DFT results

formula  symmetry  method  result
tetragonal MgBaGeTe4  I-4  r²SCAN+rVV10  volume of the conventional unit cell (Z = 2) 504.6 Å³; volume per atom 36.04 Å³
Mo4GaSe8  F-43m  PET-OMat-S (machine-learned potential)  conventional cell volume (Z = 4) 1086 Å³
tetragonal Zr3NbN4  P4/mmm  DFT-r2SCAN  unit-cell volume (Z = 1) 93.84 Å³; volume per atom 11.73 Å³
cubic Al4NbSc  F-43m  DFT-PBEsol  unit cell volume 396.5 Å³; number of formula units Z 4
monoclinic Zn2As2O7  C2/c  DFT-r2SCAN  unit cell volume (44 atoms) 544.1 Å³; volume per atom 12.37 Å³
rhombohedral Si2B3O6N  R32  DFT-r2SCAN  volume of the unit cell (hexagonal axes) 402.1 Å³; number of formula units Z 3
tetragonal SnMnIn2S4  I-42m  r²SCAN+rVV10  cell volume 385.7 Å³; number of atoms in the cell 16
orthorhombic PbCs2F2Br2Cl2  Fmmm  DFT-HSE06  unit cell volume (Z = 4) 1196 Å³
tetragonal Y2AsBi  P4/mmm  MS1  cell volume 112.4 Å³; number of formula units Z 1
trigonal Al3Zn2  P-3m1  r²SCAN+D3(BJ)+SOC  unit cell volume (Z = 1) 84.48 Å³
triclinic SnAg2BaTeS2Se  P1  DFT-PBEsol  unit cell volume 216.1 Å³; number of formula units Z 1; volume per atom 27.01 Å³
RbInOSe  Pmc21  r²SCAN+rVV10  cell volume V (Z = 2) 227.2 Å³; volume per atom 28.40 Å³
cubic InCoRuZr  F-43m  HISS  unit cell volume 250.6 Å³; number of formula units Z 4
cubic SnK2Cl6  Fm-3m  PET-OMat-S (machine-learned potential)  unit cell volume (36 atoms) 1079 Å³
trigonal SiC  P3m1  DFT-PBEsol  unit-cell volume 85.16 Å³; number of formula units Z 4; volume per atom 10.64 Å³
monoclinic Ti2Nb2CN  Pm  DFT-PBE  volume of the conventional unit cell 79.95 Å³; number of formula units Z 1; volume per atom 13.32 Å³
hexagonal YGe2  P6/mmm  DFT (LDA)  unit cell volume (Z = 1) 62.00 Å³; volume per atom 20.67 Å³
In2PAs  P-4m2  PBE+D3  volume of the unit cell 109.4 Å³; number of formula units Z 1; volume per atom 27.36 Å³
tetragonal HfAl2SrO6  P4/mmm  DFT-r2SCAN  unit cell volume 99.28 Å³; number of formula units Z 1; volume per atom 9.928 Å³
TiZr7  Immm  DFT-r2SCAN  volume of the conventional unit cell 358.7 Å³; number of formula units Z 2
PtPdNi6Si4  Pm  PET-OMat-S (machine-learned potential)  conventional cell volume (Z = 1) 145.6 Å³
tetragonal CaSi2  -  DFT-PBEsol  unit cell volume (12 atoms) 240.2 Å³
monoclinic Cd8S3Se5  P2/m  DFT (LDA)  unit cell volume 335.1 Å³; number of formula units Z 1
Fe  Fm-3m  PET-OMat-S (machine-learned potential)  volume of the unit cell (4 atoms) 41.30 Å³; volume per atom 10.33 Å³